ZrCr₃N₄ [Cmmm] by PBE (remark: not the ground state) => unit-cell volume (Z = 2) 157.5 Å³
Ba₅SiI₄ [I4/m] by r2SCAN => cell volume 860.4 Å³, number of atoms in the cell 20, volume per atom 43.02 Å³
Ti₆NbMoCo₄ [I4/mmm] by MACE-MPA-0 (machine-learned potential) => unit cell volume 343.3 Å³, number of formula units Z 2, volume per atom 14.30 Å³
Ba₆SrYb₂Al₆O₁₈ [R-3m] by r2SCAN => unit cell volume (hexagonal axes) 1579 Å³, number of formula units Z 3
CoNiP [P4/nmm] by r²SCAN+rVV10 => conventional cell volume 65.13 Å³, number of formula units Z 2
Y₂O [I4₁/amd] by OFR2 => cell volume V 236.2 Å³, number of atoms in the cell 12, volume per atom 19.68 Å³
AgZnSbSe₂ [P2₁/m] by PBEsol => unit-cell volume 245.0 Å³, number of atoms in the cell 10
Mn₂ZnAs₂ [C2/m] by r²SCAN+rVV10 => conventional cell volume (Z = 2) 197.1 Å³
RbLuCdF₆ [P-3] by r2SCAN => unit cell volume 258.3 Å³, number of formula units Z 2
KAgF₂ [Fd-3m] by r2SCAN => volume of the unit cell 1061 Å³, number of atoms in the cell 64, volume per atom 16.58 Å³
Cs₂Cu₂CrTe₄ [C2/m] by PBEsol => volume of the unit cell 517.9 Å³, number of atoms in the cell 18
HoGa₂ [Fd-3m] by MACE-MPA-0 (machine-learned potential) => conventional cell volume 468.1 Å³, number of formula units Z 8